We ran r2SCAN+rVV10 on BaGa2Cl8 [P2/c] and found that its cell volume (22 atoms) is 651.0 Å³.